Simulation summary

In2B4PSb5 (P3m1) (+0.75% biaxial strain in the (0001) plane) was studied in LDA, where its density of states within about 0.4 eV of the Fermi energy equals 0.343 states/eV per atom.
PdCu3Ga3 (P63/m) was studied in r2SCAN, where its density of states at the Fermi energy equals 0.23 per eV per atom.
Within DD-r2SCANH, solid hydrogen peroxide (HO) (P41212) (+2.4% biaxial strain in the (110) plane) is found to have a calculated lowest direct band-gap energy E_dir of 10.60 eV.
Within r2SCAN+rVV10, tetragonal intermetallic Ba₂Al (I4/mmm, #139) is found to have a maximum ρλ over the transport axes of 80.2 ×10⁻¹⁶ Ω m².
triclinic C₁₆H₁₂ClN₃S (P-1, #2) was studied in r2SCAN+rVV10, where its electron effective mass along an axis tilted 7 degrees from [110] equals 4.8 m0 and its electron effective mass along an axis tilted 16 degrees from [1−10] equals 36 m0.
Within r2SCAN, Ti3N2 (R-3c) is found to have a modulus of the nitrogen nuclear quadrupole coupling e²Qq/h of 0.194 MHz and a highest pure quadrupole resonance frequency of nitrogen of 0.146 MHz.
Within r2SCAN+rVV10 with HSE06 band edges, a Eu substitutional on Ca (EuCa) in trigonal barium calcium telluride Ba₂CaTe₃ (P-3m1, #164) (defect formation energy minimized over growth conditions) is found to have a formation energy (E_F = E_g/2) of -0.05 eV.
Within LDA, trigonal SrMgAsH (P3m1, #156) (remark: doubtful: it relaxed to a cell whose proportions differ from the given one's by over 8%) is found to have a hole effective mass (harmonic mean over directions) of 0.306 m0.
Within r2SCAN, tetragonal intermetallic Ta₅Nb₄Ir (P4/mmm, #123) is found to have a N(E_F) with SOC of 1.11 per eV per atom and a cohesive energy with SOC of 7.09 eV atom⁻¹.
Within r2SCAN+U, orthorhombic CuMnGeO₄ (Pnma, #62) is found to have a magnetic moment of 0.00 μ_B/atom.
Within HSE06+D3(BJ), C2H2N6O4 (P21/c) (at 1.5 GPa) is found to have a calculated lowest direct band-gap energy E_dir of 4.856 eV.
Within r2SCAN+rVV10, tetragonal Sr₄As₂O (I4/mmm, #139) is found to have a main component V_zz of the EFG tensor at As of -5.15 ×10²¹ V/m², an EFG asymmetry parameter η at the As site of 0.00, a modulus of the arsenic nuclear quadrupole coupling e²Qq/h of 38.7 MHz, a highest pure quadrupole resonance frequency of arsenic of 19.4 MHz, a main component V_zz of the EFG tensor at O of 4.65 ×10²¹ V/m² and an EFG asymmetry parameter η at the O site of 0.00.
tetragonal bismuth iron protactinium oxide BiFe₂PaO₈ (I-4m2, #119) was studied in r2SCAN+U, where its N(E_F) with SOC equals 0.06 per eV per atom.
Within sX-LDA, cubic intermetallic ScRhZn₄ (F-43m, #216) (+2.4% [001] uniaxial strain) is found to have a calculated bandgap energy of 0.15 eV.
Within r2SCAN+rVV10, trigonal TiAt₂ (P-3m1, #164) (300 K) is found to have a median mean free path of heat carriers of 24 nm, a median group velocity v_g of the heat carriers of 1.1 km s⁻¹ and a κ-weighted median phonon relaxation time of 18 ps.
Within PBEsol, a neutral Mn vacancy defect (VMn) in tetragonal Sr₂MnAsO₆ (I4/m, #87) (40-site supercell) is found to have a total magnetic moment per cell of 9 Bohr magnetons and a largest local spin magnetic moment μ_spin of 2.489 Bohr magnetons.
a Bi₂O₂Se(101) [I4/mmm]/Bi₂O₂S(011) [Pnnm] stack was studied in r2SCAN+rVV10, where its work of separation equals 1.33 J/m^2, its minimum atom–atom distance between film and substrate equals 2.31 Å and its interface dipole barrier equals 0.0607 eV.
Within HSE06, monoclinic AgSO₃F (P2₁, #4) is found to have a calculated direct band gap of 4.56 eV and a calculated band-gap energy (incl. SOC) of 4.35 eV.
Na2TlAg3Br6 (C2/m) was studied in r2SCAN+rVV10, where its ΔE_hull equals 38 meV atom⁻¹, its cohesive energy equals 2.86 eV atom⁻¹, its theoretical density equals 5.55 g/cm^3 and its formation energy with SOC equals -0.925 eV atom⁻¹.
tetragonal intermetallic Ba₄MgSn (P4/mmm, #123) was studied in PBEsol, where its average volume per atom equals 45.1 Å3/atom.
monoclinic rubidium beryllium oxide Rb₄Be₃O₅ (C2/c, #15) was studied in r2SCAN, where its average volume per atom equals 16.4 Å3/atom.
CaBi4S7 (Cm) was studied in r2SCAN + SOC (remark: The undoped crystal's own electrons and holes change the coefficient by 10 μV/K or more up to 10¹⁹ per cm³ at 900 K, and the second set's often at heavier doping and lower temperature too. Those values, of which some even have their sign reversed, hang on the gap, and on giving electrons and holes the same relaxation time. r2SCAN usually makes a gap too narrow. HSE06 gives these bands a gap of 1.00 eV), where its undoped electrical conductivity over relaxation time at 600 K equals 0.0034 ×10¹⁸ per Ω m s and its undoped electrical conductivity over relaxation time at 900 K equals 0.071 ×10¹⁸ per Ω m s.
Within r2SCAN + SOC, hole transport in sylvanite AgAuTe₄ (remark: The undoped crystal's own electrons and holes change the coefficient by 10 μV/K or more up to 10²⁰ per cm³ at 300 K, up to 10²⁰ at 600 K and up to 10²⁰ at 900 K, and the second set's often at heavier doping and lower temperature too. Those values, of which some even have their sign reversed, hang on the overlap, and on giving electrons and holes the same relaxation time. r2SCAN can close a real gap. HSE06 gives these bands a gap of 0.05 eV) is found to have a S (300 K, doping 1e+18 cm⁻³) of 5 μV/K, a S (300 K, doping 1e+19 cm⁻³) of 15 μV/K, a S (300 K, doping 1e+20 cm⁻³) of 70 μV/K and a S (300 K, doping 1e+21 cm⁻³) of 34 μV/K.
LaNi2Au3 (P6/mmm) was studied in r2SCAN, where its interband part of Im ε(ω) at a photon energy of 0.5 eV equals 98, its interband part of Im ε(ω) at a photon energy of 0.75 eV equals 105, its interband part of Im ε(ω) at a photon energy of 1 eV equals 56, its interband part of Im ε(ω) at a photon energy of 1.25 eV equals 32, its interband part of Im ε(ω) at a photon energy of 1.5 eV equals 24 and its interband part of Im ε(ω) at a photon energy of 2 eV equals 17.
orthorhombic hafnium tin telluride HfSnTe₄ (Cmc2₁, #36) (against: InP) was studied in G0W0@r2SCAN, where its calculated E_g (G0W0) equals 0.70 eV.
Within MACE-MPA-0 (machine-learned potential), the (10-10) face of hexagonal intermetallic ScNiSn (P-62m, #189) (18.5 Å thick) is found to have a surface energy of 1.36 J/m^2.
Within r2SCAN, orthorhombic intermetallic MgTaIr₂ (Pmmm, #47) is found to have a reflectance at 450 nm of 49 %, a reflectance at 550 nm of 48 %, a reflectance at 633 nm of 50 % and a reflectance at 650 nm of 51 %.
trigonal potassium calcium bismuth chloride KCaBiCl₆ (P-31c, #163) was studied in HSEsol, where its calculated bandgap energy equals 5.16 eV.
Within r2SCAN, tetragonal HgFe(SCN)₄ (I-4, #82) is found to have a calculated direct band gap of 0.59 eV and a calculated band-gap energy (incl. SOC) of 0.47 eV.
Within r2SCAN, trigonal potassium silver plutonium oxide K₃AgPu₂O₉ (P-3m1, #164) is found to have a ΔE_hull of 37 meV atom⁻¹, a cohesive energy of 4.61 eV atom⁻¹, a theoretical density of 6.23 g/cm^3 and a formation energy with SOC of -2.185 eV atom⁻¹.
orthorhombic indium gallium nitride InGa₂N₃ (Cmc2₁, #36) (300 K) was studied in r2SCAN, where its single-grain lattice thermal conductivity κ_l (a axis, 100 nm grain) equals 18 W/m-K, its grain-interior phonon thermal conductivity parallel to b at 100 nm grain size equals 20 W/m-K and its single-grain lattice thermal conductivity κ_l (c axis, 100 nm grain) equals 24 W/m-K.
Within PBEsol, tetragonal lanthanum bismuth telluride La₂BiTe (I4₁/amd, #141) is found to have a density of states within about 0.2 eV of the Fermi energy of 0.508 states/eV per atom, a G_VRH of 28.88 GPa, an isotropic Young's modulus in the Voigt–Reuss–Hill (VRH) scheme of 74.20 GPa, a second-order elastic constant C11 of 149.3 GPa, a second-order elastic constant C12 of 11.37 GPa and a second-order elastic constant C13 of 11.79 GPa.